Simulation summary

Ca2IrPdP2 [Pmc21]
functional: r²SCAN
shortest Ir–P bond length: 2.23 Å
shortest Pd–P bond length: 2.29 Å
shortest Ca–P bond length: 2.95 Å

CSiTa3 [No. 63]
functional: r²SCAN
shortest Ta–C bond length: 2.13 Å
shortest Ta–Si bond length: 2.56 Å

Ge2RuZr [No. 55]
functional: r²SCAN
shortest Ru–Ge bond length: 2.45 Å
nearest-neighbour Ge–Ge distance: 2.46 Å
shortest Zr–Ge bond length: 2.71 Å

As6NiP2Ru3 [No. 10]
functional: r²SCAN
shortest Ru–P bond length: 2.37 Å
shortest Ni–As bond length: 2.38 Å
shortest As–P bond length: 2.40 Å
nearest-neighbour As–As distance: 2.42 Å